Computed values

Compound, Space group, Theory, Result
orthorhombic ZrNb₃B₄, "Pmm2, orthorhombic", r²SCAN, interband ε2 (0.5 eV) 33; interband ε2 (0.75 eV) 31; interband ε2 (1 eV) 33; interband ε2 (1.25 eV) 33; interband ε2 (1.5 eV) 28; interband ε2 (2 eV) 18
monoclinic YCuGe₂, "P2₁/m, monoclinic", r²SCAN, interband ε2 (0.5 eV) 42; interband ε2 (0.75 eV) 44; interband ε2 (1 eV) 39; interband ε2 (1.25 eV) 34; interband ε2 (1.5 eV) 31; interband ε2 (2 eV) 27
monoclinic Ca₃Pd₄Ge₂, "C2/m, monoclinic", r²SCAN, interband ε2 (3 eV) 7.1; interband ε2 (5 eV) 5.4
Pd4In3Al, P4/mmm, r²SCAN, interband ε2 (0.5 eV) 20; interband ε2 (0.75 eV) 8.4; interband ε2 (1 eV) 11; interband ε2 (1.25 eV) 4.3; interband ε2 (1.5 eV) 3.4; interband ε2 (2 eV) 6.0